Simulation summary

Calculations on TaC [P63/mmc] (started as NiAs type) with r²SCAN yield a longitudinal speed of sound in a polycrystal of 6.406 km/s, a transverse speed of sound in a polycrystal of 3.710 km/s and an elastic Debye temperature of 539.4 K. Measurements on TaC (NaCl type, Fm-3m) find a Debye temperature of 459 K (298 K, diffraction, X-ray Debye-Waller factors).

Calculations on GaB3P4 [Cm, No. 8] with PET-OMAD-S (machine-learned potential) yield a longitudinal speed of sound in a polycrystal of 8.677 km/s, a transverse speed of sound in a polycrystal of 5.266 km/s and an elastic Debye temperature of 728.3 K.

With PBEsol+D3(BJ), we obtain for periclase (MgO) a longitudinal speed of sound in a polycrystal of 9.778 km/s, a transverse speed of sound in a polycrystal of 6.100 km/s and an elastic Debye temperature of 957.2 K. In the lab, MgO (Fm-3m) shows a longitudinal speed of sound of 9.7 km/s (rock salt, polycrystal), a transverse speed of sound of 6.039 km/s (rock salt, 293 K, Hill average of single-crystal constants, resonance) and a Debye temperature of 946 K (limit as T approaches 0 K).

With r²SCAN, we obtain for Co4Al3Si [P4/mmm, No. 123] a longitudinal speed of sound in a polycrystal of 7.487 km/s, a transverse speed of sound in a polycrystal of 4.328 km/s and an elastic Debye temperature of 641.4 K.

With GGA-PBEsol, we obtain for TaTiRu10 [Imm2] a longitudinal speed of sound in a polycrystal of 6.377 km/s, a transverse speed of sound in a polycrystal of 3.496 km/s and an elastic Debye temperature of 483.5 K.

With PET-OMAD-S (machine-learned potential), we obtain for Lu6In2O [Fm-3m, No. 225] a longitudinal speed of sound in a polycrystal of 3.269 km/s, a transverse speed of sound in a polycrystal of 1.749 km/s and an elastic Debye temperature of 206.4 K.

Calculations on Ag2AlGaS3Te [P1] with GGA-PBEsol yield a longitudinal speed of sound in a polycrystal of 4.202 km/s, a transverse speed of sound in a polycrystal of 1.969 km/s and an elastic Debye temperature of 232.8 K.

With GGA-PBEsol, we obtain for MoTa2W3 [Amm2, No. 38] a longitudinal speed of sound in a polycrystal of 5.043 km/s, a transverse speed of sound in a polycrystal of 2.643 km/s and an elastic Debye temperature of 348.2 K.